amorphous Ta0.8Si0.2O2.06N0.23 on 4H-SiC by r2SCAN (remark: a learned potential made the glass) => density of the insulating layer 6.32 g/cm^3, high-frequency dielectric constant of the insulator 3.95